formula; symmetry; functional; remark; result
HoWO4Br; P-1, #2; r2SCAN meta-GGA; 4f levels left out; "theoretical least direct gap 3.19 eV; theoretical band gap with spin-orbit coupling 2.87 eV; theoretical least direct gap with spin-orbit coupling 3.10 eV"
ordered MgSe0.5S0.5; Pmma, #51; r2SCAN meta-GGA; -; magnetic moment 0.00 μB per atom